Task: estimate the MACE-MPA-0 (machine-learned potential) result for Cu2MgSiS2Te2 [Fmm2].
Answer: bulk modulus 50 GPa

Q: What does PET-MAD-S 1.6 (machine-learned potential) give for Al2Mg5Ba [Immm]?
A: The bulk modulus is 35 GPa.

Task: estimate the SevenNet-l3i5 (machine-learned potential) result for Hg2OTe [I-42d] (remark: doubtful: it relaxed to a cell whose proportions differ from the given one's by over 8%).
Answer: bulk modulus 61 GPa

Q: What does r2SCAN give for Ca3FeN3 [Cmcm]?
A: The bulk modulus is 94 GPa.

Q: What does PBEsol give for PtMo24W7 [Fm-3m]?
A: The bulk modulus is 290 GPa.

Q: What does r2SCAN give for AlRe4Ta3 [I4/mmm]?
A: The bulk modulus is 278 GPa.

Q: What does r2SCAN give for ordered Mn2Ga0.5Al0.5 [P-1]?
A: The bulk modulus is 84 GPa.

Q: What does r2SCAN give for La2Co3RhAs4 [P-4m2]?
A: The bulk modulus is 131 GPa.